Calculated properties

Ti2Pd3Ag (P4/mmm), (101) surface, 11.0 Å film; HSE; E_vac − E_F: 4.12 eV
Ti8Ta2Rh (C2/m); r²SCAN; density of electronic states at ε_F: 1.00 per eV per atom
Nb3Al2(310) slab (P4/mbm); r²SCAN; E_surf: 2.37 J/m²
Sc2CoGe3 (Cm); r²SCAN; abs. cross section per particle volume (small sphere in water, 400–700 nm): 14 μm²/μm³; abs. cross section per particle volume (small sphere in water, 700–1350 nm): 4.4 μm²/μm³
Au3Al2 (Pnma); r²SCAN; Im ε_inter at ħω = 3 eV: 11; Im ε_inter at ħω = 5 eV: 4.7
TiAl3(112) [I4/mmm]/GeTe(11-20) [R3m] interface, fit 2; r²SCAN+rVV10; minimum interfacial distance: 2.50 angstrom; interface dipole (ID): -0.471 eV
alpha-polonium; r²SCAN+rVV10; average Bader charge of Po: 0.00 e
LuMn2Ge2 (I4/mmm); r²SCAN+SOC; Lu orbital moment for magnetization along the a axis: 0.001 μB
YBS3 (P21/c); r²SCAN; pressure derivative of the band gap: -22.9 meV/GPa; calculated dE_g/d ln V: 1.37 eV; calculated slope of the minimum direct gap vs. ln(V/V_0): 1.87 eV; modulus of hydrostatic compression: 59.6 GPa
Sr2Ca (I4/mmm); r²SCAN; cohesive energy per atom: 1.87 eV/atom; ρ_calc: 2.29 g cm⁻³
BaIn6Bi4 (P-6m2); r²SCAN+rVV10; 450 nm reflectance: 65 %; 550 nm reflectance: 64 %; 633 nm reflectance: 66 %; 650 nm reflectance: 65 %
Ru(0001) on YPO4(100) (zircon structure); r²SCAN+rVV10; interface spacing: 2.14 angstrom